First-principles data

1. Hg in Ru: r2SCAN meta-GGA d(SFE)/dc -49.164 mJ/m² per at.%, stacking fault energy of the pure metal 702.062 mJ/m², volume change per solute atom 5.719 Å³